compound	symmetry	system	theory	result
TiIrAu	C2/m	-	r²SCAN+rVV10	density of electronic states g(E) within roughly 0.4 eV on either side of the Fermi level 0.547 states/eV per atom
AlPd2Pt	No. 69	-	optB86b-vdW	density of electronic states g(E) within roughly 0.4 eV on either side of the Fermi level 0.588 states/eV per atom
Pt2CoPdNi4Si4	Amm2	-0.5% biaxial strain in the (001) plane	GGA-PBEsol	density of electronic states g(E) within roughly 0.4 eV on either side of the Fermi level 0.346 states/eV per atom; ΔE vs. the undeformed cell 0.607 meV per atom; average in-plane stress (tensile positive) -1.659 GPa
CoRhTi4	No. 123	neutral Rh-on-Co antisite defect (Rh_Co), 24-atom cell	HISS	density of electronic states g(E) within roughly 0.4 eV on either side of the Fermi level 0.417 states/eV per atom; spin polarization near the Fermi level 11.66 %
V6Mo3MnCr2	Cmmm	+1.2% uniaxial strain along [010]	LDA	density of electronic states g(E) within roughly 0.4 eV on either side of the Fermi level 0.789 states/eV per atom
Ga5ZnO8	No. 119	-	LDA	density of electronic states g(E) within roughly 0.4 eV on either side of the Fermi level 0.081 states/eV per atom
Al2Ni3Sr	No. 191	In substitutional on Al (In_Al), 1 in 12	GGA-PBEsol	density of electronic states g(E) within roughly 0.4 eV on either side of the Fermi level 0.454 states/eV per atom
Ni4La4Ge2AsP	No. 44	-	r²SCAN	density of electronic states g(E) within roughly 0.4 eV on either side of the Fermi level 0.638 states/eV per atom; mixing enthalpy with respect to P-6m2 La2Ni2GeAs and P-6m2 La2Ni2GeP -1.345 meV per atom